Calculated properties

We ran r²SCAN + SOC on CaLa<sub>2</sub>Ta<sub>2</sub>N<sub>6</sub> (space group I4/mmm) (remark: The undoped crystal's own electrons and holes change the coefficient by 10 μV/K or more up to 10¹⁸ per cm³ at 300 K, up to 10¹⁹ at 600 K and up to 10²⁰ at 900 K, and the second set's often at heavier doping and lower temperature too. Those values, of which some even have their sign reversed, hang on the gap, and on giving electrons and holes the same relaxation time. r2SCAN usually makes a gap too narrow. HSE06 gives these bands a gap of 0.78 eV) and found that its S<sub>a</sub> (undoped, 300 K) is -309 μV/K, its S<sub>a</sub> (undoped, 600 K) is -189 μV/K, its S<sub>a</sub> (undoped, 900 K) is -143 μV/K, its undoped c-axis Seebeck coefficient at room temperature is -501 μV/K, its undoped c-axis Seebeck coefficient at 600 K is -516 μV/K and its undoped c-axis Seebeck coefficient at 900 K is -558 μV/K. When Ag<sub>3</sub>SbO<sub>4</sub> (space group P4<sub>1</sub>22) is calculated with r²SCAN + SOC (remark: The undoped crystal's own electrons and holes change the coefficient by 10 μV/K or more up to 10¹⁹ per cm³ at 300 K, up to 10²⁰ at 600 K and up to 10²¹ at 900 K, and the second set's often at heavier doping and lower temperature too. Those values, of which some even have their sign reversed, hang on the gap, and on giving electrons and holes the same relaxation time. r2SCAN usually makes a gap too narrow. HSE06 gives these bands a gap of 1.04 eV), the S<sub>a</sub> (undoped, 300 K) is -287 μV/K, the S<sub>a</sub> (undoped, 600 K) is -181 μV/K, the S<sub>a</sub> (undoped, 900 K) is -156 μV/K, the undoped c-axis Seebeck coefficient at room temperature is -364 μV/K, the undoped c-axis Seebeck coefficient at 600 K is -212 μV/K and the undoped c-axis Seebeck coefficient at 900 K is -171 μV/K. When ScIr<sub>3</sub>Si<sub>7</sub> (space group R-3c) is calculated with r²SCAN + SOC (remark: The undoped crystal's own electrons and holes change the coefficient by 10 μV/K or more up to 10²⁰ per cm³ at 300 K, up to 10²⁰ at 600 K and up to 10²⁰ at 900 K, and the second set's often at heavier doping and lower temperature too. Those values, of which some even have their sign reversed, hang on the overlap, and on giving electrons and holes the same relaxation time. HSE06 gives these bands no gap), the intrinsic Seebeck coefficient at room temperature is -41 μV/K, the intrinsic Seebeck coefficient at 600 K is -40 μV/K and the intrinsic Seebeck coefficient at 900 K is -19 μV/K. We ran r²SCAN + SOC on Ca<sub>2</sub>Sb<sub>2</sub>O<sub>2</sub>Se<sub>3</sub> (space group C2/m) (remark: The undoped crystal's own electrons and holes change the coefficient by 10 μV/K or more up to 10¹⁸ per cm³ at 600 K and up to 10¹⁹ at 900 K, and the second set's often at heavier doping and lower temperature too. Those values hang on the gap, and on giving electrons and holes the same relaxation time. r2SCAN usually makes a gap too narrow. HSE06 gives these bands a gap of 0.63 eV) and found that its Seebeck coefficient along the maximum-conductivity direction at zero doping and T = 300 K is 67 μV/K, its Seebeck coefficient along the maximum-conductivity direction at zero doping and T = 600 K is -8 μV/K, its Seebeck coefficient along the maximum-conductivity direction at zero doping and T = 900 K is -30 μV/K, its S (undoped, second-best conducting axis, 300 K) is -16 μV/K, its S (undoped, second-best conducting axis, 600 K) is 3 μV/K and its S (undoped, second-best conducting axis, 900 K) is 11 μV/K. We ran r²SCAN + SOC on InI (space group Cmcm) and found that its intrinsic Seebeck coefficient at 900 K is -37 μV/K. When InAlSe2 (space group I4/mcm) is calculated with r²SCAN + SOC (remark: The undoped crystal's own electrons and holes change the coefficient by 10 μV/K or more up to 10²¹ per cm³ at 300 K, up to 10²¹ at 600 K and up to 10²¹ at 900 K, and the second set's often at heavier doping and lower temperature too. Those values, of which some even have their sign reversed, hang on the overlap, and on giving electrons and holes the same relaxation time. r2SCAN can close a real gap. HSE06 gives these bands no gap), the S<sub>a</sub> (undoped, 300 K) is 30 μV/K, the S<sub>a</sub> (undoped, 600 K) is 54 μV/K, the S<sub>a</sub> (undoped, 900 K) is 69 μV/K, the undoped c-axis Seebeck coefficient at room temperature is -13 μV/K, the undoped c-axis Seebeck coefficient at 600 K is -22 μV/K and the undoped c-axis Seebeck coefficient at 900 K is -26 μV/K. We ran r²SCAN + SOC on HfCuGe (space group I4/mmm) (remark: The undoped crystal's own electrons and holes change the coefficient by 10 μV/K or more up to 10²¹ per cm³ at 300 K, up to 10²¹ at 600 K and up to 10²¹ at 900 K, and the second set's often at heavier doping and lower temperature too. Those values hang on the overlap, and on giving electrons and holes the same relaxation time. HSE06 gives these bands no gap) and found that its S<sub>a</sub> (undoped, 300 K) is -1 μV/K, its S<sub>a</sub> (undoped, 600 K) is -2 μV/K, its S<sub>a</sub> (undoped, 900 K) is -3 μV/K, its undoped c-axis Seebeck coefficient at room temperature is 3 μV/K, its undoped c-axis Seebeck coefficient at 600 K is 7 μV/K and its undoped c-axis Seebeck coefficient at 900 K is 13 μV/K. When HPC-Bi<sub>2</sub>O<sub>3</sub> is calculated with r²SCAN + SOC, the S<sub>a</sub> (undoped, 900 K) is -910 μV/K and the undoped c-axis Seebeck coefficient at 900 K is 68 μV/K. We ran r²SCAN + SOC on AgInTeS<sub>4</sub> (space group Imma) (remark: The undoped crystal's own electrons and holes change the coefficient by 10 μV/K or more up to 10¹⁸ per cm³ at 600 K and up to 10¹⁹ at 900 K, and the second set's often at heavier doping and lower temperature too. Those values, of which some even have their sign reversed, hang on the gap, and on giving electrons and holes the same relaxation time. r2SCAN usually makes a gap too narrow. HSE06 gives these bands a gap of 1.16 eV) and found that its intrinsic Seebeck coefficient at 600 K is -480 μV/K and its intrinsic Seebeck coefficient at 900 K is -334 μV/K. When PdSb<sub>2</sub>S<sub>4</sub> (space group P2<sub>1</sub>/c) is calculated with r²SCAN + SOC (remark: The undoped crystal's own electrons and holes change the coefficient by 10 μV/K or more up to 10¹⁹ per cm³ at 900 K, and the second set's often at heavier doping and lower temperature too. Those values hang on the gap, and on giving electrons and holes the same relaxation time. r2SCAN usually makes a gap too narrow. HSE06 gives these bands a gap of 1.40 eV), the Seebeck coefficient along the maximum-conductivity direction at zero doping and T = 600 K is 345 μV/K, the Seebeck coefficient along the maximum-conductivity direction at zero doping and T = 900 K is 202 μV/K, the S (undoped, second-best conducting axis, 600 K) is 174 μV/K, the S (undoped, second-best conducting axis, 900 K) is 169 μV/K, the S (undoped, third-best conducting axis, 600 K) is -316 μV/K and the S (undoped, third-best conducting axis, 900 K) is -233 μV/K. We ran r²SCAN + SOC on ullmannite-type IrSbSe and found that its intrinsic Seebeck coefficient at 900 K is 167 μV/K. We ran r²SCAN + SOC on Se2S (space group P21) and found that its Seebeck coefficient along the maximum-conductivity direction at zero doping and T = 900 K is -293 μV/K and its S (undoped, third-best conducting axis, 900 K) is 294 μV/K. We ran HSE06 + SOC on Ba<sub>3</sub>V<sub>2</sub>Se<sub>8</sub> (space group R-3m) and found that its S<sub>a</sub> (undoped, 900 K) is 728 μV/K. When Ba<sub>2</sub>InSbSe<sub>5</sub> (space group Cmc2<sub>1</sub>) is calculated with r²SCAN + SOC (remark: The undoped crystal's own electrons and holes change the coefficient by 10 μV/K or more up to 10¹⁸ per cm³ at 900 K, and the second set's often at heavier doping and lower temperature too. Those values hang on the gap, and on giving electrons and holes the same relaxation time. r2SCAN usually makes a gap too narrow. HSE06 gives these bands a gap of 1.45 eV), the S<sub>a</sub> (undoped, 600 K) is -467 μV/K, the S<sub>a</sub> (undoped, 900 K) is -370 μV/K, the Seebeck coefficient along b at zero doping and T = 600 K is -609 μV/K and the Seebeck coefficient along b at zero doping and T = 900 K is -326 μV/K. We ran r²SCAN + SOC on TiSe5 (space group Cmcm) (remark: The undoped crystal's own electrons and holes change the coefficient by 10 μV/K or more up to 10¹⁹ per cm³ at 300 K, up to 10¹⁹ at 600 K and up to 10²⁰ at 900 K, and the second set's often at heavier doping and lower temperature too. Those values, of which some even have their sign reversed, hang on the gap, and on giving electrons and holes the same relaxation time. r2SCAN usually makes a gap too narrow) and found that its intrinsic Seebeck coefficient at room temperature is -26 μV/K and its intrinsic Seebeck coefficient at 600 K is -10 μV/K. When Nb<sub>3</sub>S<sub>5</sub> (space group P1) is calculated with HSE06 + SOC, the S (undoped, third-best conducting axis, 300 K) is -45 μV/K, the S (undoped, third-best conducting axis, 600 K) is 11 μV/K and the S (undoped, third-best conducting axis, 900 K) is 47 μV/K. When AgRhF4 (space group P21/c) is calculated with r²SCAN + SOC (remark: The undoped crystal's own electrons and holes change the coefficient by 10 μV/K or more up to 10¹⁸ per cm³ at 600 K and up to 10¹⁹ at 900 K, and the second set's often at heavier doping and lower temperature too. Those values hang on the gap, and on giving electrons and holes the same relaxation time. r2SCAN usually makes a gap too narrow. HSE06 gives these bands a gap of 2.27 eV), the intrinsic Seebeck coefficient at 600 K is 139 μV/K and the intrinsic Seebeck coefficient at 900 K is 52 μV/K. When BaYAuSe<sub>3</sub> (space group Cmcm) is calculated with HSE06 + SOC, the Seebeck coefficient along b at zero doping and T = 900 K is -196 μV/K and the undoped c-axis Seebeck coefficient at 900 K is 429 μV/K. We ran HSE06 + SOC on BaCa<sub>2</sub>Te<sub>3</sub> (space group P-3m1) and found that its S<sub>a</sub> (undoped, 900 K) is -279 μV/K and its undoped c-axis Seebeck coefficient at 900 K is -239 μV/K. We ran r²SCAN + SOC on chalcopyrite AgGaSe<sub>2</sub> (space group I-42d) (remark: The undoped crystal's own electrons and holes change the coefficient by 10 μV/K or more up to 10¹⁸ per cm³ at 900 K, and the second set's often at heavier doping and lower temperature too. Those values hang on the gap, and on giving electrons and holes the same relaxation time. r2SCAN usually makes a gap too narrow. HSE06 gives these bands a gap of 1.37 eV) and found that its S<sub>a</sub> (undoped, 600 K) is -514 μV/K, its S<sub>a</sub> (undoped, 900 K) is -351 μV/K, its undoped c-axis Seebeck coefficient at 600 K is -489 μV/K and its undoped c-axis Seebeck coefficient at 900 K is -357 μV/K. When YScN<sub>2</sub> (space group R-3m) is calculated with HSE06 + SOC, the S<sub>a</sub> (undoped, 600 K) is -304 μV/K, the S<sub>a</sub> (undoped, 900 K) is -204 μV/K, the undoped c-axis Seebeck coefficient at 600 K is -327 μV/K and the undoped c-axis Seebeck coefficient at 900 K is -228 μV/K. When Hf<sub>2</sub>TeS<sub>6</sub> (space group C2/m) is calculated with HSE06 + SOC, the Seebeck coefficient along the maximum-conductivity direction at zero doping and T = 900 K is -593 μV/K, the S (undoped, second-best conducting axis, 900 K) is 67 μV/K and the S (undoped, third-best conducting axis, 900 K) is 501 μV/K. When MgMoN2 (space group P63/mmc) is calculated with r²SCAN + SOC (remark: The undoped crystal's own electrons and holes change the coefficient by 10 μV/K or more up to 10¹⁸ per cm³ at 900 K, and the second set's often at heavier doping and lower temperature too. Those values hang on the gap, and on giving electrons and holes the same relaxation time. r2SCAN usually makes a gap too narrow. HSE06 gives these bands a gap of 1.24 eV), the intrinsic Seebeck coefficient at 600 K is 79 μV/K and the intrinsic Seebeck coefficient at 900 K is 52 μV/K. When CuSnSbSe3 (space group P21/m) is calculated with r²SCAN + SOC (remark: The undoped crystal's own electrons and holes change the coefficient by 10 μV/K or more up to 10¹⁹ per cm³ at 600 K and up to 10²⁰ at 900 K, and the second set's often at heavier doping and lower temperature too. Those values, of which some even have their sign reversed, hang on the gap, and on giving electrons and holes the same relaxation time. r2SCAN usually makes a gap too narrow. HSE06 gives these bands a gap of 0.66 eV), the intrinsic Seebeck coefficient at room temperature is 18 μV/K, the intrinsic Seebeck coefficient at 600 K is 1 μV/K and the intrinsic Seebeck coefficient at 900 K is -18 μV/K.